{"formula": "As1 Mn3", "sg": "Cmcm, #63", "xc": "DFT-r2SCAN", "volume of the conventional unit cell (16 atoms) [Å³]": 244.6}